{"formula": "Al2WCN2", "sg": "P3m1", "xc": "r2SCAN", "smallest principal value of ħω_p [eV]": 0.02, "plasma frequency anisotropy ωp,mid/ωp,max along the principal axes": 1, "flat-surface absorptance averaged over the solar spectrum [%]": 61, "negative of the ratio of the real to the imaginary part of the permittivity at 555 nm": 0.00, "spectral reflectance at 555 nm [%]": 17}
{"formula": "Sc7Ti2TaN10", "sg": "P-1", "xc": "r2SCAN", "smallest principal value of ħω_p [eV]": 4.52, "plasma frequency anisotropy ωp,mid/ωp,max along the principal axes": 0.94, "flat-surface absorptance averaged over the solar spectrum [%]": 46, "visible light transmission (VLT) at 200 nm film thickness [%]": 7, "negative of the ratio of the real to the imaginary part of the permittivity at 555 nm": 0.00, "spectral reflectance at 555 nm [%]": 9}
{"formula": "Sr2RuNbO6", "sg": "P2_1/c", "case": "wavelength: 633, thickness: 10", "xc": "r2SCAN", "smallest principal value of ħω_p [eV]": 2.07, "plasma frequency anisotropy ωp,mid/ωp,max along the principal axes": 0.96, "width of the transparency window above the lowest plasmon [eV]": 0.98, "spectral reflectance at 633 nm [%]": 32, "negative of the ratio of the real to the imaginary part of the permittivity at 633 nm": 0.00, "color coordinate L*": 58}
{"formula": "ZnAl2Zr7N11", "sg": "P31m", "case": "wavelength: 555, thickness: 200", "xc": "r2SCAN", "smallest principal value of ħω_p [eV]": 0.06, "plasma frequency anisotropy ωp,mid/ωp,max along the principal axes": 1, "spectral reflectance at 555 nm [%]": 14, "negative of the ratio of the real to the imaginary part of the permittivity at 555 nm": 0.00, "color coordinate L*": 46, "a*": 6}